Computed values

According to DFT-r2SCAN, Y3PdPtAgIn3 [P-6] has a states at the Fermi level per eV per atom of its element (Y 4d) of 0.68, a states at the Fermi level per eV per atom of its element (Pd 4d) of 0.11, a states at the Fermi level per eV per atom of its element (Pt 5d) of 0.17, a states at the Fermi level per eV per atom of its element (Ag 4d) of 0.042, a states at the Fermi level per eV per atom of its element (In 5s) of 0.030 and a states at the Fermi level per eV per atom of its element (In 5p) of 0.44.

At the DFT-r2SCAN level, CrPtRh<sub>4</sub> [Pmmm, No. 47] shows a states at the Fermi level per eV per atom of its element (Cr 3d) of 0.74, a states at the Fermi level per eV per atom of its element (Rh 4d) of 1.27 and a states at the Fermi level per eV per atom of its element (Pt 5d) of 0.73.

At the DFT-r2SCAN level, Hf<sub>3</sub>InN<sub>2</sub> [P6<sub>3</sub>/mmc, No. 194] shows a states at the Fermi level per eV per atom of its element (In 5s) of 0.018, a states at the Fermi level per eV per atom of its element (In 5p) of 0.099, a states at the Fermi level per eV per atom of its element (Hf 5d) of 0.65 and a states at the Fermi level per eV per atom of its element (N 2p) of 0.084.

At the DFT-r2SCAN level, AlCr<sub>4</sub>Ta [F-43m, No. 216] shows a states at the Fermi level per eV per atom of its element (Ta 5d) of 0.12, a states at the Fermi level per eV per atom of its element (Cr 3d) of 0.52 and a states at the Fermi level per eV per atom of its element (Al 3p) of 0.047.

At the DFT-r2SCAN level, Ba<sub>5</sub>In<sub>4</sub>Mg [P4/mmm, No. 123] shows a states at the Fermi level per eV per atom of its element (Ba 5d) of 0.59, a states at the Fermi level per eV per atom of its element (In 5s) of 0.040 and a states at the Fermi level per eV per atom of its element (In 5p) of 0.88.

According to DFT-r2SCAN, AgCoPd<sub>6</sub> [P4/mmm, No. 123] has a states at the Fermi level per eV per atom of its element (Co 3d) of 0.69, a states at the Fermi level per eV per atom of its element (Pd 4d) of 1.08 and a states at the Fermi level per eV per atom of its element (Ag 4d) of 0.090.

At the DFT-r2SCAN level, Bi<sub>14</sub>O<sub>24</sub>W [I4/m, No. 87] shows a states at the Fermi level per eV per atom of its element (Bi 6s) of 0.099, a states at the Fermi level per eV per atom of its element (Bi 6p) of 0.038, a states at the Fermi level per eV per atom of its element (W 5d) of 0.38 and a states at the Fermi level per eV per atom of its element (O 2p) of 0.23.

At the DFT-r2SCAN level, NiRh3B3 [R-3] shows a states at the Fermi level per eV per atom of its element (Ni 3d) of 0.26, a states at the Fermi level per eV per atom of its element (Rh 4d) of 0.44 and a states at the Fermi level per eV per atom of its element (B 2p) of 0.13.

At the DFT-r2SCAN level, CdIn<sub>2</sub>IrRb [P4/mmm, No. 123] shows a states at the Fermi level per eV per atom of its element (Ir 5d) of 0.29, a states at the Fermi level per eV per atom of its element (Cd 4d) of 0.002, a states at the Fermi level per eV per atom of its element (In 5s) of 0.012 and a states at the Fermi level per eV per atom of its element (In 5p) of 0.24.

At the DFT-r2SCAN level, B<sub>2</sub>Co<sub>3</sub>Gd [P6/mmm, No. 191] shows a states at the Fermi level per eV per atom of its element (Gd 5d) of 0.22, a states at the Fermi level per eV per atom of its element (Gd 4f) of 0.030, a states at the Fermi level per eV per atom of its element (Co 3d) of 0.41 and a states at the Fermi level per eV per atom of its element (B 2p) of 0.20.

At the DFT-r2SCAN level, AlCu<sub>2</sub>Mg [P6<sub>3</sub>/mmc, No. 194] shows a states at the Fermi level per eV per atom of its element (Cu 3d) of 0.068 and a states at the Fermi level per eV per atom of its element (Al 3p) of 0.46.

According to DFT-r2SCAN, Ca<sub>2</sub>Mg<sub>2</sub>Sr [P4/mbm, No. 127] has a states at the Fermi level per eV per atom of its element (Sr 4d) of 1.15 and a states at the Fermi level per eV per atom of its element (Ca 3d) of 0.91.